Calculated properties

## Hf2Na6O7 (P-1)
r²SCAN results
cell volume: 193.2 Å³
number of formula units Z: 1

## MnS (R-3m)
MACE-MPA-0 (machine-learned potential) results
cell volume (hexagonal axes, 6 atoms): 100.5 Å³

## BiGa2Rh4Nb4Sb (I-4)
GGA-PBEsol results
cell volume: 444.5 Å³
number of formula units Z: 2

## Sn3CdTe4 (Pm-3m)
MACE-MPA-0 (machine-learned potential) results
cell volume (Z = 1): 254.9 Å³

## CaMnOS (Pnma)
r²SCAN results
cell volume (Z = 4): 289.6 Å³

## SrPb2Se3 (Immm)
revTPSS results
cell volume: 359.1 Å³
number of atoms in the cell: 12

## AlGaIn2S6 (Cm)
GGA-PBEsol results
cell volume: 435.3 Å³
number of formula units Z: 2
volume per atom: 21.76 Å³

## hexagonal Co2Ge (P63/mmc)
GGA-PBEsol results
cell volume: 66.55 Å³
number of atoms in the cell: 6

## CaCd2 (P6/mmm)
GGA-PBEsol results
cell volume: 74.09 Å³
number of atoms in the cell: 3

## K3P (P63/mmc)
HSE results
cell volume: 282.7 Å³
number of atoms in the cell: 8

## rock-salt LaN (Fm-3m)
GGA-PBEsol results
cell volume (Z = 4): 144.7 Å³

## Al2GaInSb4 (P-4m2)
r²SCAN results
cell volume: 245.6 Å³
number of atoms in the cell: 8